## trigonal HgZn5Se2Te4 in P3m1
GGA-PBEsol results
formation energy: -0.40 eV/atom

## NaAg2ThCl8 in P2/m
r²SCAN+rVV10 results
distance to the next valence band of its spin: 0.17 eV

## rhombohedral Cs6NbF12 in R-3
r²SCAN results
formation energy: -2.92 eV/atom

## monoclinic MnSbS2Br in C2/m, T = 300 K
r²SCAN+rVV10 results
lattice thermal conductivity: 1.5 W/(m K)
isotopically pure lattice thermal conductivity: 1.5 W/(m K)
lattice thermal conductivity in 100 nm grains: 1.2 W/(m K)
lattice thermal diffusivity: 0.90 mm²/s
isochoric heat capacity: 1.71 MJ/(m³ K)
heat capacity weighted anharmonic linewidth percent of frequency: 4.7

## La4Zn2N in C2/m
r²SCAN results
elastic constant (C11): 59.3 GPa
elastic constant (C12): 30.7 GPa
elastic constant (C13): 45.6 GPa
elastic constant (C22): 65.4 GPa
elastic constant (C23): 40.3 GPa
elastic constant (C33): 75.2 GPa

## tetragonal BaLa2ZnSe5 in I4/mcm
a learned potential, on slabs that it relaxed and DFT didn't results
mean surface energy of the equilibrium shape, from slabs that a learned potential relaxed and DFT didn't: 0.71 J/m²
share of the equilibrium shape on its main form of face, from slabs that a learned potential relaxed and DFT didn't: 41 %
flatness of the equilibrium shape, from slabs that a learned potential relaxed and DFT didn't: 1.02
elongation of the equilibrium shape, from slabs that a learned potential relaxed and DFT didn't: 1
sphericity of the equilibrium shape, from slabs that a learned potential relaxed and DFT didn't: 0.96

## monoclinic CaGe2O5, rhenium replacing calcium (ReCa), 25% Re doping
HSE results
calculated widest gap near the Fermi level: 1.945 eV
calculated gap between filled and empty levels: 0.661 eV
net spin moment of the cell: 3 μB

## La5Mg4Ga in P4/mmm
r²SCAN results
mean Bader charge (La): 0.77 e
mean Bader charge (Mg): -0.59 e
mean Bader charge (Ga): -1.51 e

## interface between YSn3 and AlGaN2 (10-10)
r²SCAN with HSE06 band edges results
remark: this method failed its lab check
electron barrier: 1.59 eV
hole barrier: 2.60 eV

## tetragonal SrCoN in P42/mmc
r²SCAN results
states at the Fermi level: 0.057 per eV per atom

## spinel CuCr2Te4
r²SCAN+rVV10 results
plasma frequency: 2.58 eV
rms Fermi velocity: 4.33 ×10⁵ m/s
resistivity times mean free path: 35.3 ×10⁻¹⁶ Ω m²
spin polarisation of current: 0.0 %

## tetragonal CuCr2O4 in I41/amd
r²SCAN+U results
energy above hull: 15 meV/atom
density: 5.40 g/cm³
experiment: density = 5.4 g/cm³ (tetragonal spinel)

## orthorhombic La3YV4O16 in C222
r²SCAN results
volume: 14.7 Å³/atom

## RbAlCrF6 in Imma
r²SCAN+U results
energy above hull: 10 meV/atom
density: 3.60 g/cm³

## orthorhombic Sc2Si in Pnma
r²SCAN results
volume: 20.4 Å³/atom

## tetragonal BaAu2Si in I41/amd, (110)-oriented surface, 3.8-Å-thick slab
HSE results
calculated band gap: 0.50 eV